DFT results

silver(II) sulfate [Pnma], (011) surface, on: cation / DFT (r2SCAN) / adsorption energy of H2O on a metal or metalloid ion: -0.68 eV / adsorption energy of NH3 on a metal or metalloid ion: -1.24 eV / adsorption energy of H2O on a metal or metalloid ion less that of NH3: 0.55 eV